DFT results

| formula | space group | method | result |
|---|---|---|---|
| NaPb | Pm-3m | r²SCAN | unit cell volume 54.43 Å³; number of formula units Z 1 |
| L10 PtPd | - | GGA-PBEsol | volume of the conventional unit cell 29.44 Å³; number of atoms in the cell 2 |